DFT results

We ran GGA-PBE on Li3CaMnN3 (space group R-3) and found that its total magnetic moment is 0.00 μB per formula unit. We ran r²SCAN+rVV10 on AsTeCl (space group P3m1) and found that its net magnetic moment is 0.00 μB per formula unit. We ran r²SCAN on Ni5PtO8 (space group P4332) and found that its magnetic moment per formula unit is 0.00 μB. When SrCdIn (space group C2/m) is calculated with r²SCAN, the magnetic moment is 0.00 μB/formula unit. We ran r²SCAN+rVV10 on Cd3S2F2 (space group P42/nmc) and found that its total magnetic moment per formula unit is 0.00 μB. We ran r²SCAN+rVV10 on Rb2TcI4Br2 (space group C2/m) and found that its magnetic moment is 0.00 μB/formula unit. When ThHfZr4Ge2O16 (space group P2) is calculated with r²SCAN, the magnetic moment is 0.00 μB per formula unit. When elpasolite Cs2KCrF6 is calculated with HSE, the magnetic moment is 3.0 μB per formula unit. When Ca4AgIn12 (space group Im-3m) is calculated with r²SCAN, the total magnetic moment is 0.00 μB/formula unit. We ran r²SCAN on Pt5Si3 (space group Pbam) and found that its magnetic moment is 0.00 μB/formula unit. We ran r²SCAN on NaReN2 (space group P21/m) and found that its net magnetic moment is 0.00 μB per formula unit. We ran HSE on Cu3AgSnP10 (space group R3m) and found that its total magnetic moment is 0.00 μB/formula unit. When NiPtS2Cl2 (space group P-3m1) is calculated with r²SCAN+rVV10 (remark: the magnetic order is undecided), the total spin moment is 2.00 μB/formula unit. We ran HSE on Li3CoO4 (space group Cmmm) (remark: not the ground state) and found that its magnetic moment is 2.0 μB per formula unit. When Cs2MgS3 (space group Pbcm) is calculated with r²SCAN+rVV10, the magnetic moment per formula unit is 0.00 μB. When cadmium fluorosulfate (CdS2O6F2) (space group R-3) is calculated with r²SCAN+rVV10, the magnetic moment per formula unit is 0.00 μB.